Computed values

1. RbTlAg$_2$Cl$_5$ in P4/mmm: r²SCAN+rVV10 unit cell volume (9 atoms) 244.3 Å³
2. Fe$_4$Co$_3$Pd in Im$\bar{3}$m: GGA-PBEsol unit cell volume (Z = 2) 186.7 Å³
3. MgHgTe$_2$ in R3m: SevenNet-l3i5 (machine-learned potential) unit cell volume (hexagonal axes) 432.2 Å³, number of formula units Z 3
4. zinc blende CdS in F$\bar{4}$3m: PBE+D4 unit cell volume (8 atoms) 201.2 Å³, volume per atom 25.15 Å³